{"formula": "B2Te2O7", "sg": "C2, No. 5", "xc": "r2SCAN", "volume of the unit cell (Z = 2) [Å³]": 265.3}
{"formula": "ScTi4N6", "sg": "Cmcm, No. 63", "xc": "r2SCAN", "volume of the unit cell [Å³]": 443.1, "number of formula units Z": 4}
{"formula": "V5Ge2As", "sg": "I4/mcm, No. 140", "xc": "r2SCAN", "volume of the unit cell (32 atoms) [Å³]": 439.7}
{"formula": "Ge5C7", "sg": "P3m1, No. 156", "xc": "PET-OMAD-S (machine-learned potential)", "volume of the unit cell [Å³]": 135.1, "number of atoms in the cell": 12}
{"formula": "CaZnP2", "sg": "P4/mmm", "xc": "r2SCAN", "volume of the unit cell [Å³]": 83.08, "number of formula units Z": 1}
{"formula": "B3AlP3As", "sg": "Amm2, No. 38", "xc": "HSE06", "volume of the unit cell (Z = 2) [Å³]": 228.6, "volume per atom [Å³]": 14.28}
{"formula": "Nb7Mo", "sg": "I4/mmm, No. 139", "xc": "r2SCAN", "volume of the unit cell [Å³]": 282.6, "number of formula units Z": 2, "volume per atom [Å³]": 17.66}
{"formula": "K2SbNbO6", "sg": "P4/mmm, No. 123", "xc": "PBEsol", "volume of the unit cell [Å³]": 126.1, "number of formula units Z": 1, "volume per atom [Å³]": 12.61}
{"formula": "Li5NbO5", "sg": "C2/m", "xc": "r2SCAN", "volume of the unit cell (Z = 2) [Å³]": 212.5, "volume per atom [Å³]": 9.660}
{"formula": "GeSnO4", "sg": "P21/m, No. 11", "xc": "PBE", "volume of the unit cell [Å³]": 153.6, "number of formula units Z": 2}
{"formula": "BaAl3", "sg": "I41/amd, No. 141", "xc": "r2SCAN", "volume of the unit cell (32 atoms) [Å³]": 837.8}
{"formula": "Rb2BaCrBr6", "sg": "P-1, No. 2", "xc": "r²SCAN+rVV10", "volume of the unit cell [Å³]": 677.8, "number of atoms in the cell": 20, "volume per atom [Å³]": 33.89}
{"formula": "double perovskite strontium aluminum tantalate", "sg": "Fm-3m, No. 225", "xc": "HSE06", "volume of the unit cell [Å³]": 470.8, "number of atoms in the cell": 40}
{"formula": "SrCa3Hf4O12", "sg": "Pm, No. 6", "xc": "r2SCAN", "volume of the unit cell (20 atoms) [Å³]": 258.8}
{"formula": "Sc3MoN4", "sg": "I-43m, No. 217", "xc": "r²SCAN+rVV10", "volume of the unit cell (64 atoms) [Å³]": 692.5, "volume per atom [Å³]": 10.82}
{"formula": "lead zirconate titanate 50/50 (Pb2ZrTiO6)", "sg": "R3m, No. 160", "xc": "PBEsol", "volume of the unit cell (hexagonal axes) [Å³]": 399.6, "number of atoms in the cell": 30}
{"formula": "PdAl2Br8", "sg": "C2/m, No. 12", "xc": "r²SCAN+rVV10", "volume of the unit cell (Z = 2) [Å³]": 684.2}
{"formula": "Sr2Rh5B4", "sg": "Fmmm", "xc": "r2SCAN", "volume of the unit cell (Z = 4) [Å³]": 628.3}
{"formula": "Ca2CeO4", "sg": "Pbam, No. 55", "xc": "r2SCAN", "volume of the unit cell [Å³]": 202.6, "number of formula units Z": 2}
{"formula": "In4PO4I", "sg": "C2/m, No. 12", "xc": "r2SCAN", "volume of the unit cell [Å³]": 378.4, "number of formula units Z": 2}
{"formula": "Ir2NbGe2", "sg": "I4/mmm, No. 139", "xc": "PET-OMat-S (machine-learned potential)", "volume of the unit cell (10 atoms) [Å³]": 165.9}
{"formula": "carborundum (SiC)", "sg": "I-4m2, No. 119", "xc": "PBEsol", "volume of the unit cell (20 atoms) [Å³]": 211.1}
{"formula": "Nb2AgC", "sg": "P63/mmc", "xc": "r2SCAN", "volume of the unit cell [Å³]": 121.5, "number of atoms in the cell": 8}
{"formula": "BaH2", "sg": "Pnma", "xc": "SevenNet-0 (machine-learned potential)", "volume of the unit cell [Å³]": 225.6, "number of atoms in the cell": 12, "volume per atom [Å³]": 18.80}